Simulation summary

Crystal & Symmetry & Theory & Result \\
\hline
Fr2NaTlF6 & Fm-3m & DFT (r2SCAN) & unit cell volume 755.1 Å³; number of formula units Z 4 \\
monoclinic Mg2Si2Bi3Sb & C2, no. 5 & DFT (r2SCAN) & unit cell volume (16 atoms) 517.5 Å³ \\
C15 HfZn2 & Fd-3m & DFT (r2SCAN) & volume of the conventional unit cell 386.9 Å³; number of formula units Z 8 \\
orthorhombic SnLa3Si & Cmmm, no. 65 & r2SCAN+rVV10 & volume of the unit cell 615.0 Å³; number of atoms in the cell 20 \\